Calculated properties

RbAgPSe₃ (space group #12) by r2SCAN+rVV10 => total magnetic moment 0.00 μB/formula unit
Sc2S3 (space group C2/m) by r2SCAN+D4 => magnetic moment per formula unit 0.00 μB
V₂FeIr (space group #40) by r2SCAN => magnetic moment 1.5 μB per formula unit
Cs2IrBr5 (space group P4/mmm) by HSE12s => total spin moment 0.00 μB/formula unit
Ag2HgBr4 (space group Cmmm) by PBEsol => magnetic moment 0.00 μB/formula unit
CaP3 (space group P-1) by r2SCAN => magnetic moment 0.00 μB per formula unit
FePdPt₂ (space group #139) by r2SCAN (remark: another spin order may be lower) => total magnetic moment 4.16 μB per formula unit
In₃AlSb₂As₂ (space group #5) by r2SCAN+rVV10 => magnetic moment per formula unit 0.00 μB
VRh₃Ge₂ (space group #74) by r2SCAN => total spin moment per formula unit 0.00 μB
MnFe₃Ni (space group #42) by PBEsol (remark: another spin order may be lower) => net magnetic moment 7.40 μB per formula unit
RbIrAsO6 (space group P312) by vdW-DF-C09 (remark: another spin order may be lower) => magnetic moment 1.19 μB/formula unit
Na₂Ni₃O₅ (space group #2) by r2SCAN+U+rVV10 => magnetic moment per formula unit 0.00 μB
EuB6 (space group Pm-3m) by AM05 (remark: in its own antiferromagnetic order) => total magnetic moment per formula unit 0.00 μB
tungsten dinitride (space group #59) by r2SCAN+rVV10 => total magnetic moment 0.00 μB per formula unit
Tm₂MoO₆ (space group #15) by HSE06 (remark: 4f moments left out) => net moment 0.00 μB per formula unit
LiMnCu₂F₇ (space group #2) by PBE+U => total spin moment 0.00 μB per formula unit